perovskite potassium magnesium fluoride (space group Pm-3m) by HSEsol (remark: of the electrons alone, at long wavelengths) -> refractive index 1.42, birefringence 0.000; vs experiment: refractive index = 1.404 (at 632.8 nm)